DFT results

DFT-r2SCAN gives Ta$_2$Ir$_2$In (P4/mbm) a calculated bandgap energy of 0.00 eV.

DFT-PBEsol predicts that a sheet of GaB3N2P2 (-2% uniaxial strain in its plane, at right angles to a shortest lattice vector) has a calculated bandgap energy of 1.50 eV.

GW (G₀W₀@r2SCAN) predicts that pyrite-type SiN$_2$ has a calculated bandgap energy of 7.26 eV.

DFT-HSE06 gives C14H22O2 (P21) a calculated bandgap energy of 5.50 eV.